r²SCAN+U+rVV10 gives NiSn2O5 (Pm) a heat of formation of -1.70 eV/atom.
r²SCAN+rVV10 predicts that monoclinic PtSnS4 (P2/m) has a heat of formation of -0.50 eV/atom.